Calculated properties

With r2SCAN-L, we obtain for Sb substituting for Te (SbTe) (site 3 of 4) in Cd₃SeTe₂ (Cm) (sublattice concentration 1/12) (remark: doubtful: it includes the strain energy of another functional's geometry) a ΔE_sub of 1.72 eV.